Simulation summary

Crystal	Symmetry	Functional	Result
In5AgCa2	I4/mmm	r²SCAN	electric field gradient Vzz at Ca 0.18 ×10²¹ V/m²; (Vxx − Vyy)/Vzz at the Ca site 0.63; absolute value of eQV_zz/h at the calcium nucleus 0.176 MHz; maximum calcium nuclear quadrupole resonance (NQR) frequency 0.036 MHz; electric field gradient Vzz at Ag -2.29 ×10²¹ V/m²; (Vxx − Vyy)/Vzz at the Ag site 0.00
AgAsSe2	R-3m	r²SCAN	electric field gradient Vzz at Se -0.28 ×10²¹ V/m²; (Vxx − Vyy)/Vzz at the Se site 0.00
Ti3S	P42/n	r²SCAN	electric field gradient Vzz at S -1.10 ×10²¹ V/m²; (Vxx − Vyy)/Vzz at the S site 0.51; absolute value of eQV_zz/h at the sulfur nucleus 1.85 MHz; maximum sulfur nuclear quadrupole resonance (NQR) frequency 0.964 MHz
Mo2PaSrO8	I-4	r²SCAN+U	electric field gradient Vzz at Sr -0.071 ×10²¹ V/m²; (Vxx − Vyy)/Vzz at the Sr site 0.00; absolute value of eQV_zz/h at the strontium nucleus 0.524 MHz; maximum strontium nuclear quadrupole resonance (NQR) frequency 0.087 MHz
RhGaO4	P2_1/c	r²SCAN	electric field gradient Vzz at Ga 5.00 ×10²¹ V/m²; (Vxx − Vyy)/Vzz at the Ga site 0.58; absolute value of eQV_zz/h at the gallium nucleus 20.7 MHz; maximum gallium nuclear quadrupole resonance (NQR) frequency 10.9 MHz; electric field gradient Vzz at Rh 16.3 ×10²¹ V/m²; (Vxx − Vyy)/Vzz at the Rh site 0.47
Bi2Pd3P	Cmcm	r²SCAN	electric field gradient Vzz at Bi 24.8 ×10²¹ V/m²; (Vxx − Vyy)/Vzz at the Bi site 0.29; absolute value of eQV_zz/h at the bismuth nucleus 253 MHz; maximum bismuth nuclear quadrupole resonance (NQR) frequency 41.8 MHz; electric field gradient Vzz at P -4.54 ×10²¹ V/m²; (Vxx − Vyy)/Vzz at the P site 0.67
NiCaGeH	P4/nmm	r²SCAN	electric field gradient Vzz at Ca 0.52 ×10²¹ V/m²; (Vxx − Vyy)/Vzz at the Ca site 0.00; absolute value of eQV_zz/h at the calcium nucleus 0.513 MHz; maximum calcium nuclear quadrupole resonance (NQR) frequency 0.110 MHz; electric field gradient Vzz at Ni 0.48 ×10²¹ V/m²; (Vxx − Vyy)/Vzz at the Ni site 0.00
Sn2TeBr2	R-3m	r²SCAN+rVV10	electric field gradient Vzz at Sn 0.69 ×10²¹ V/m²; (Vxx − Vyy)/Vzz at the Sn site 0.00; electric field gradient Vzz at Te 4.21 ×10²¹ V/m²; (Vxx − Vyy)/Vzz at the Te site 0.00; electric field gradient Vzz at Br -3.79 ×10²¹ V/m²; (Vxx − Vyy)/Vzz at the Br site 0.00
CoFeCrGe	Imm2	r²SCAN	electric field gradient Vzz at Cr 0.94 ×10²¹ V/m²; (Vxx − Vyy)/Vzz at the Cr site 0.03; absolute value of eQV_zz/h at the chromium nucleus 3.40 MHz; maximum chromium nuclear quadrupole resonance (NQR) frequency 1.70 MHz; electric field gradient Vzz at Fe -1.07 ×10²¹ V/m²; (Vxx − Vyy)/Vzz at the Fe site 0.69
Na3MnSiO7B	P2_1/m	r²SCAN+U	electric field gradient Vzz at Mn 1.50 ×10²¹ V/m²; (Vxx − Vyy)/Vzz at the Mn site 0.79; absolute value of eQV_zz/h at the manganese nucleus 11.9 MHz; maximum manganese nuclear quadrupole resonance (NQR) frequency 3.27 MHz; electric field gradient Vzz at Si -0.44 ×10²¹ V/m²; (Vxx − Vyy)/Vzz at the Si site 0.05
WMnRh2	I4/mmm	r²SCAN	electric field gradient Vzz at W 0.76 ×10²¹ V/m²; (Vxx − Vyy)/Vzz at the W site 0.00; electric field gradient Vzz at Mn 2.05 ×10²¹ V/m²; (Vxx − Vyy)/Vzz at the Mn site 0.00; absolute value of eQV_zz/h at the manganese nucleus 16.4 MHz; maximum manganese nuclear quadrupole resonance (NQR) frequency 4.91 MHz
MoCaBaF7	P2_1/c	r²SCAN+U	electric field gradient Vzz at Ba 5.32 ×10²¹ V/m²; (Vxx − Vyy)/Vzz at the Ba site 0.69; absolute value of eQV_zz/h at the barium nucleus 30.4 MHz; maximum barium nuclear quadrupole resonance (NQR) frequency 16.3 MHz; electric field gradient Vzz at Ca 1.79 ×10²¹ V/m²; (Vxx − Vyy)/Vzz at the Ca site 0.67